crystal	symmetry	case	theory	remark	result
Sb8S9(0001) surface	R-3m, no. 166	terminated by Sb over Sb and, on the other side, terminated by S over Sb, S, Sb, S, S, Sb, S, Sb, S and S	r²SCAN+rVV10	-	average surface energy of the two slab faces 0.16 J/m^2; E_cleav 19.8 meV/Å^2; half the trace of the mean surface stress tensor (tensile positive) 0.6 N/m
Ba5ScS6	C2/m, no. 12	-	r²SCAN+rVV10	-	electric field gradient V_zz at Sc -0.28 ×10²¹ V/m²; Sc-site field-gradient asymmetry parameter 0.93; Sc quadrupolar coupling magnitude 1.51 MHz; highest nuclear quadrupole resonance frequency of scandium 0.293 MHz
YCu6Al5	Fddd, no. 70	-	r2SCAN meta-GGA	-	density of states at the Fermi level 0.18 per eV per atom
NaLi4CuAs2	R-3m, no. 166	-	r2SCAN meta-GGA	-	net magnetization 0.0 μ_B/atom
HfP2O6F2	P-3m1, no. 164	-	r²SCAN+rVV10	-	calculated direct gap E_g^dir 5.47 eV; calculated band gap including spin-orbit coupling 5.44 eV
CaHfPt2Sn	I-4m2, no. 119	in the CaTiPt2Sn lattice	DFT (PBEsol)	-	lowest zone-centre optic mode frequency (negative when imaginary) 87.99 cm⁻¹
Nb5SiB2	I4/mcm	-	r2SCAN meta-GGA	-	mean interband ε″ (800–2500 nm) 39
Y2PdGa	P21/m	-	r2SCAN meta-GGA	-	E_f -0.8 eV/atom
K6Si2O7	P21/c, no. 14	substitutional Cl on the O site, 4e site (0.43, 0.66, 0.63)	r²SCAN with HSE06 band edges	-	unpaired electron number in the q = +1 state 0.00; unpaired electron number in the q = 0 state 1; unpaired electron number in the q = -1 state 0.00
Nb3AlN	Cmcm, no. 63	-	r2SCAN meta-GGA	-	450 nm reflectance 54 %; 550 nm reflectance 56 %; 633 nm reflectance 56 %; 650 nm reflectance 56 %
CdGeAs2(110)/tetragonal BaTiO3(110)	-	-	r²SCAN+rVV10 with HSE06 band edges	-	valence band offset (CdGeAs2 relative to BaTiO3) 3.31 eV; conduction band offset (CdGeAs2 relative to BaTiO3) 0.47 eV
Ba2Pd6ZnSi	R-3m, no. 166	-	r2SCAN meta-GGA	-	V/N 21 Å³/atom
Sr2TiO3F2	P4/nmm, no. 129	free holes	r²SCAN with spin–orbit coupling	-	Seebeck coefficient S at T = 600 K and doping concentration 1e+18 cm⁻³ 655 μV/K; Seebeck coefficient S at T = 600 K and doping concentration 1e+19 cm⁻³ 456 μV/K; Seebeck coefficient S at T = 600 K and doping concentration 1e+20 cm⁻³ 258 μV/K; Seebeck coefficient S at T = 600 K and doping concentration 1e+21 cm⁻³ 73 μV/K
Sc2HfNiCu2Al3	Amm2	(010) surface, 17.9 Å film	HISS	doubtful: it includes the strain energy of another functional's geometry	γ_surf 1.9 J/m^2
MgZnGa2Al2O8	Imm2	neutral Ga-on-Al antisite, 28-atom cell, from the pure elements	HSE06 hybrid DFT	-	E_form 3.1 eV
Ba2CoTeO6	Fm-3m, no. 225	-	r²SCAN+U	-	high-frequency edge of the phonon DOS 709 cm⁻¹; average phonon frequency 302 cm⁻¹; equivalent Debye temperature for the first phonon frequency moment 579 K; largest phonon band gap 51 cm⁻¹; zero-point vibrational energy (ZPVE) 56.1 meV per atom; heat capacity per unit mass at constant volume and 298 K 0.365 J/(g K)
CdYSn2	P4/mmm, no. 123	-	SCAN	-	E_f -0.5 eV/atom
Ca2YSbO6	Pc, no. 7	-	r2SCAN meta-GGA	signs depend on the cell's orientation	piezoelectric matrix element d11 (strain-charge form) 0.3 pC/N; piezoelectric matrix element d12 (strain-charge form) 1.7 pC/N; piezoelectric matrix element d13 (strain-charge form) -0.9 pC/N; piezoelectric matrix element d15 (strain-charge form) 7.5 pC/N; piezoelectric matrix element d24 (strain-charge form) -3.2 pC/N; piezoelectric matrix element d26 (strain-charge form) 0.6 pC/N
amorphous HfO2	-	Zr on Hf's site	HSE06 hybrid DFT	this method failed its lab check; a learned potential made the glass; the carrier often lies away from the defect	standard deviation of the (+1/0) trap level above E_V among sites 0.16 eV; standard deviation of the (0/-1) trap level above E_V among sites 0.14 eV
B2 RuAl	Pm-3m, no. 221	-	DFT (PBEsol)	-	DOS within ~0.2 eV of E_F 0.780 states/eV per atom; average v_F 5.663 10⁵ m/s
La2Ir3AuAs4	P-4m2	-	r2SCAN meta-GGA	-	density of states at the Fermi level 0.48 per eV per atom
C24H24MnN2O8	P-1, no. 2	-	r²SCAN+rVV10	-	mean net atomic charge of N from Bader analysis -1.36 e; mean net atomic charge of H from Bader analysis 0.26 e; mean net atomic charge of Mn from Bader analysis 1.58 e; mean net atomic charge of C from Bader analysis 0.22 e; mean net atomic charge of O from Bader analysis -1.28 e
FeB4	Pnnm	-	r2SCAN meta-GGA	-	mean linear CTE at 300 K 6.1 ppm/K; average linear CTE (300–1000 K) 8.7 ppm/K; fully quasi-harmonic thermal expansion coefficient at 300 K 6.3 ppm/K; Gruneisen constant at 300 K 1.41; rate of pressure rise with temperature at constant volume at 300 K 4.9 MPa/K; ΔV_ZP/V_static 1.14 % of volume
CaLaFeCrO6	Pc, no. 7	-	r²SCAN+U	-	bulk modulus divided by modulus of rigidity 2.00; speed of longitudinal sound waves 7.44 km s⁻¹; transverse acoustic velocity 4.08 km s⁻¹; Debye-averaged speed of sound 4.54 km s⁻¹; T_Debye 601 K; amorphous limit of the lattice thermal conductivity 1.7 W/(m·K)
Pt9CdIn2	P-3m1, no. 164	-	rSCAN	-	DOS within ~0.4 eV of E_F 0.722 states/eV per atom
Zr4C2SbP	P-6m2, no. 187	-	r2SCAN meta-GGA	-	V/N 17 Å³/atom
Mn2VAl3	P4/mmm, no. 123	-	MACE-MPA-0 (machine-learned potential)	-	V/N 14 Å³/atom
ordered ScSb0.5P0.5	P63/mmc, no. 194	-	r2SCAN meta-GGA	-	Fermi-level DOS including spin-orbit effects 0.23 per eV per atom
Ba3TiMo2O9	C2	-	r²SCAN+U	-	n-type DOS effective mass 8.0 m0; effective density of states for electrons at T = 300 K 5.7e+20 per cm³; CB1–CB2 separation within the CBM spin channel 0.00 eV; m_h 2.1 m0; hole DOS mass m_dh 5.4 m0; effective density of states for holes at T = 300 K 3.1e+20 per cm³
Rb3AgNa2Li2Te4	Fmm2	-	r2SCAN meta-GGA	-	direction-averaged hole mass m_h (harmonic mean) 0.711 m0
orthorhombic perovskite BaZrS3	-	Zr-on-Ba antisite defect	r²SCAN+rVV10 with HSE06 band edges	further charges may be stable	trap level E_t − E_v (2+/+) 1.80 eV; trap depth E_c − E_t (2+/+) 0.00 eV; trap level E_t − E_v (+/0) 1.81 eV; trap depth E_c − E_t (+/0) 0.00 eV
GaAl2As3	Cc	at 300 K	r2SCAN meta-GGA	-	cutoff frequency for 50% of the phonon heat transport 50 cm⁻¹; cutoff frequency for 90% of the phonon heat transport 117 cm⁻¹